Calculated properties

BaNi2Ge2 in Pnma, dilute Co solute; r2SCAN meta-GGA (remark: it replaces Ni; with a chemical potential of -0.37 eV for the replaced atom); heat of solution from its element: 0.23 eV
NbP in I4₁md, dilute Si dopant; r2SCAN meta-GGA (remark: it replaces P; with a chemical potential of -1.6 eV for the replaced atom); heat of solution from its element: 0.19 eV
Y₂C₃ in I4̄3d, dilute Al dopant; r2SCAN meta-GGA (remark: it replaces Y; with a chemical potential of -0.68 eV for the replaced atom); heat of solution from its element: 2.06 eV
L10 PtNi in P4/mmm, dilute Y dopant; r2SCAN meta-GGA (remark: it replaces Ni; with a chemical potential of -0.16 eV for the replaced atom); heat of solution from its element: -1.67 eV